cubic LiTiPtIn (F-43m), temperature: 600, bands: hse06, carriers: holes, doping: 19
functional: strained cells' levels (r2SCAN, without spin-orbit coupling)
DP constant for holes: 0.8 eV